Holes in brannerite-type MgV2O6 in C2/m was studied in HSE06 + SOC, where its Seebeck coefficient α for a doping density of 1e+18/cm³ at 600 K equals 785 uV/K, its Seebeck coefficient α for a doping density of 1e+19/cm³ at 600 K equals 587 uV/K, its Seebeck coefficient α for a doping density of 1e+20/cm³ at 600 K equals 389 uV/K and its Seebeck coefficient α for a doping density of 1e+21/cm³ at 600 K equals 195 uV/K.

Within HSE06 + SOC, electrons in Cu2B2SeS3 in C2 is found to have a Seebeck coefficient α for a doping density of 1e+18/cm³ at 600 K of -489 uV/K, a Seebeck coefficient α for a doping density of 1e+19/cm³ at 600 K of -296 uV/K, a Seebeck coefficient α for a doping density of 1e+20/cm³ at 600 K of -144 uV/K and a Seebeck coefficient α for a doping density of 1e+21/cm³ at 600 K of -62 uV/K.

N-type carriers in WZnCa2N4 in No. 31 was studied in HSE06 + SOC, where its Seebeck coefficient α for a doping density of 1e+18/cm³ at 600 K equals -675 uV/K, its Seebeck coefficient α for a doping density of 1e+19/cm³ at 600 K equals -476 uV/K, its Seebeck coefficient α for a doping density of 1e+20/cm³ at 600 K equals -278 uV/K and its Seebeck coefficient α for a doping density of 1e+21/cm³ at 600 K equals -90 uV/K.

Within HSE06 + SOC, p-type conduction in yttrium(III) iodide in No. 148 is found to have a Seebeck coefficient α for a doping density of 1e+18/cm³ at 600 K of 620 uV/K, a Seebeck coefficient α for a doping density of 1e+19/cm³ at 600 K of 423 uV/K, a Seebeck coefficient α for a doping density of 1e+20/cm³ at 600 K of 238 uV/K and a Seebeck coefficient α for a doping density of 1e+21/cm³ at 600 K of 87 uV/K.

Electrons in Ag2BeSnS4 in I-42m was studied in HSE06 + SOC, where its Seebeck coefficient α for a doping density of 1e+18/cm³ at 600 K equals -407 uV/K, its Seebeck coefficient α for a doping density of 1e+19/cm³ at 600 K equals -218 uV/K and its Seebeck coefficient α for a doping density of 1e+20/cm³ at 600 K equals -90 uV/K.

N-type carriers in TaLaSr2N4 in No. 31 was studied in r2SCAN + SOC, where its Seebeck coefficient α for a doping density of 1e+18/cm³ at 600 K equals -619 uV/K, its Seebeck coefficient α for a doping density of 1e+19/cm³ at 600 K equals -421 uV/K, its Seebeck coefficient α for a doping density of 1e+20/cm³ at 600 K equals -230 uV/K and its Seebeck coefficient α for a doping density of 1e+21/cm³ at 600 K equals -74 uV/K.

Within HSE06 + SOC, p-type conduction in magnesium nickel hydride in No. 15 is found to have a Seebeck coefficient α for a doping density of 1e+18/cm³ at 600 K of 755 uV/K, a Seebeck coefficient α for a doping density of 1e+19/cm³ at 600 K of 557 uV/K, a Seebeck coefficient α for a doping density of 1e+20/cm³ at 600 K of 360 uV/K and a Seebeck coefficient α for a doping density of 1e+21/cm³ at 600 K of 175 uV/K.

P-type conduction in orthorhombic palladium disulfide in No. 61 was studied in r2SCAN + SOC (remark: The undoped crystal's own electrons and holes change the coefficient by 10 μV/K or more up to 10¹⁹ per cm³ at 300 K, up to 10²⁰ at 600 K and up to 10²⁰ at 900 K, and the second set's often at heavier doping and lower temperature too. Those values, of which some even have their sign reversed, hang on the gap, and on giving electrons and holes the same relaxation time. r2SCAN usually makes a gap too narrow. HSE06 gives these bands a gap of 0.86 eV), where its Seebeck coefficient α for a doping density of 1e+18/cm³ at 600 K equals -31 uV/K, its Seebeck coefficient α for a doping density of 1e+19/cm³ at 600 K equals -12 uV/K, its Seebeck coefficient α for a doping density of 1e+20/cm³ at 600 K equals 112 uV/K and its Seebeck coefficient α for a doping density of 1e+21/cm³ at 600 K equals 53 uV/K.

Within HSE06 + SOC, holes in Lu3NbO7 in P-1 is found to have a Seebeck coefficient α for a doping density of 1e+18/cm³ at 600 K of 746 uV/K, a Seebeck coefficient α for a doping density of 1e+19/cm³ at 600 K of 548 uV/K, a Seebeck coefficient α for a doping density of 1e+20/cm³ at 600 K of 351 uV/K and a Seebeck coefficient α for a doping density of 1e+21/cm³ at 600 K of 164 uV/K.

N-type carriers in YRbS2 in No. 166 was studied in HSE06 + SOC, where its Seebeck coefficient α for a doping density of 1e+18/cm³ at 600 K equals -622 uV/K, its Seebeck coefficient α for a doping density of 1e+19/cm³ at 600 K equals -424 uV/K, its Seebeck coefficient α for a doping density of 1e+20/cm³ at 600 K equals -232 uV/K and its Seebeck coefficient α for a doping density of 1e+21/cm³ at 600 K equals -80 uV/K.

Within HSE06 + SOC, n-type carriers in orthorhombic lanthanum gallate is found to have a Seebeck coefficient α for a doping density of 1e+18/cm³ at 600 K of -480 uV/K, a Seebeck coefficient α for a doping density of 1e+19/cm³ at 600 K of -285 uV/K and a Seebeck coefficient α for a doping density of 1e+20/cm³ at 600 K of -122 uV/K.

N-type carriers in Ag2TeF6 in No. 136 was studied in HSE06 + SOC, where its Seebeck coefficient α for a doping density of 1e+18/cm³ at 600 K equals -751 uV/K, its Seebeck coefficient α for a doping density of 1e+19/cm³ at 600 K equals -552 uV/K, its Seebeck coefficient α for a doping density of 1e+20/cm³ at 600 K equals -354 uV/K and its Seebeck coefficient α for a doping density of 1e+21/cm³ at 600 K equals -157 uV/K.

N-type carriers in RbAlN4H8 in No. 85 was studied in HSE06 + SOC, where its Seebeck coefficient α for a doping density of 1e+18/cm³ at 600 K equals -474 uV/K, its Seebeck coefficient α for a doping density of 1e+19/cm³ at 600 K equals -279 uV/K and its Seebeck coefficient α for a doping density of 1e+20/cm³ at 600 K equals -111 uV/K.

Holes in gamma-Ge3N4 in Fd-3m was studied in r2SCAN + SOC, where its Seebeck coefficient α for a doping density of 1e+18/cm³ at 600 K equals 840 uV/K, its Seebeck coefficient α for a doping density of 1e+19/cm³ at 600 K equals 641 uV/K, its Seebeck coefficient α for a doping density of 1e+20/cm³ at 600 K equals 443 uV/K and its Seebeck coefficient α for a doping density of 1e+21/cm³ at 600 K equals 246 uV/K.

N-type carriers in anticotunnite sodium sulphide was studied in HSE06 + SOC, where its Seebeck coefficient α for a doping density of 1e+18/cm³ at 600 K equals -418 uV/K, its Seebeck coefficient α for a doping density of 1e+19/cm³ at 600 K equals -226 uV/K and its Seebeck coefficient α for a doping density of 1e+20/cm³ at 600 K equals -78 uV/K.

N-type carriers in Hf2Ba3Se7 in No. 139 was studied in HSE06 + SOC, where its Seebeck coefficient α for a doping density of 1e+18/cm³ at 600 K equals -488 uV/K, its Seebeck coefficient α for a doping density of 1e+19/cm³ at 600 K equals -292 uV/K and its Seebeck coefficient α for a doping density of 1e+20/cm³ at 600 K equals -116 uV/K.